r²SCAN+U gives inverse spinel nickel gallate (Imma, orthorhombic) an electron density of states mass of 0.34 m_e, an effective density of conduction states at 300 K of 5e+18 per cm³, a distance to the next conduction band of its spin of 0.31 eV, a hole mass of 1.8 m_e, a hole density of states mass of 3.1 m_e and an effective density of valence states at 300 K of 1.3e+20 per cm³. DFT-PBEsol predicts that NiRu₃Cu₈ (P-3m1, trigonal) (on the lattice of Co3NiCu8) has a lowest optical phonon at the zone centre (negative if imaginary) of 115.4 cm⁻¹.